With the study of adsorption in HSE06+D4 (starting from r2SCAN's structures), we obtain for Mo15N16 (24-1) (#8) (remark: on one of two sides that nearly tie) a HSE06+D4 adsorption energy of hydrogen of -1.04 eV.
With the study of adsorption in HSE06+D4 (starting from r2SCAN+rVV10's structures), we obtain for the (01-13) surface of SbTe2 (P-3m1) a HSE06+D4 adsorption energy of hydrogen of 0.16 eV.